Computed values

In<sub>2</sub>TeO<sub>6</sub> [Pnnm, no. 58]; r²SCAN; specific heat c<sub>v</sub> at 298 K: 0.369 J/g·K
tetragonal CsN<sub>3</sub> [I4/mcm, no. 140]; r²SCAN; specific heat c<sub>v</sub> at 298 K: 0.420 J/g·K
K<sub>2</sub>Mn<sub>3</sub>Te<sub>4</sub> [Ibam, no. 72]; r2SCAN+rVV10; specific heat c<sub>v</sub> at 298 K: 0.289 J/g·K